Within r2SCAN meta-GGA, BaPb (Cmcm, No. 63) is found to have an energy above the convex hull of 0.0 meV per atom, a cohesive energy per atom of 3.22 eV/atom, a density of states at the Fermi energy of 0.28 per eV per atom, a γ<sub>band</sub> of 1.30 mJ/(mol K²), a crystallographic density D<sub>x</sub> of 6.85 g/cc and a ΔH<sub>f</sub> (incl. SOC) of -0.825 eV/atom. In experiments on it, the formation enthalpy is -150 kJ/mol. Gd2Mg2O5 (P-3m1) was studied in PET-OMat, harmonic, at constant volume, on a structure that the potential relaxed and DFT didn't, where its harmonic vibrational heat capacity at T = 298 K using a machine-learning force field (MLFF) equals 181.8 J/(mol K).